Computed values

LiZrAsS (P3m1); HSE06; magnetic moment: 0.00 μB/atom
KCuO₃ (Pm3̄m); r²SCAN; root-mean-square Fermi velocity: 3.03 10⁵ m/s
Mg2P3Br (C2/c); r2SCANh; magnetic moment: 0.00 μB/atom
Li₂IrN (P3̄m1); r²SCAN; magnetic moment: 0.00 μB/atom
Y₂PdIn (Fm3̄m); r²SCAN; density: 6.85 g/cm³; energy above competing phases: 106 meV/atom; cohesive energy: 4.38 eV/atom; states at Fermi level: 0.73 per eV per atom
MoNiAl₂ (Fm3̄m); PBEsol; density: 6.483 g/cm³; mean distance to the nearest neighbour: 2.589 Å; lattice constant a: 5.979 Å; mean distance from the Mo site to its 8 nearest neighbours: 2.589 Å
hcp Ti, at 5 GPa; MEAM (force field); lowest optical phonon at the zone centre (negative if imaginary): 175.6 cm⁻¹
YScIn₂N₄ (P4mm); r²SCAN; lattice constant a: 3.339 Å; lattice constant c: 9.279 Å; density: 6.733 g/cm³; mean distance to the nearest neighbour: 2.271 Å
Sc₂(SeO₃)₃ (P6₃/m); HSE06; computed least direct gap: 5.80 eV; density: 3.37 g/cm³; energy above competing phases: -52 meV/atom
K₅BiO₄ (Cm); HSE06; computed least direct gap: 2.47 eV
KMnTe₂ (I4̄m2); r2SCANh; density: 4.23 g/cm³
ordered Hf₀.₇₅Zr₀.₂₅N (P4/mmm), point defect V(Zr)⁰, 32-atom cell; LAK; density of states within about 0.4 eV of the Fermi level: 0.246 states/eV per atom
ZnP₅S₃ (P1̄), gap: HSE06, wavelength: 589, thickness: 500; an independent-particle absorption spectrum (r2SCAN+rVV10, shifted to HSE06's gap); computed height of the onset of absorption above the band gap: 0.04 eV; refractive index at 589 nm: 2.93; birefringence at 589 nm: 0.594
h-ScN (P63/mmc); HSE03; computed smallest direct gap: 2.049 eV [experiment: ScN (rock-salt, Fm-3m): smallest direct gap 2.1 eV]
InGa2P3 (I-4m2); SevenNet-0 (machine-learned potential); shear modulus (Hill average): 28.55 GPa; Young's modulus (Hill average): 75.25 GPa; elastic constant C11: 109.2 GPa; elastic constant C12: 41.90 GPa; elastic constant C13: 53.16 GPa; elastic constant C33: 106.2 GPa
CaCN₂ (R3̄m), at 20 GPa; PBEsol; lowest optical phonon at the zone centre (negative if imaginary): 313.5 cm⁻¹